DFT results

Fe6ZnSi (R-3m); r2SCAN; density 7.626 g/cm³; mean distance to the nearest neighbour 2.436 Å; lattice constant a 4.052 Å; lattice constant c 19.69 Å; mean distance from the Zn site to its 14 nearest neighbours 2.649 Å
NbZrBaSe5 (P-1, #2); r2SCAN; density 5.07 g/cm³; energy above competing phases 33 meV/atom; cohesive energy 4.91 eV/atom